RbMnRuCl6 (P312) was studied in r²SCAN+U+rVV10, where its formation energy equals -1.4 eV per atom.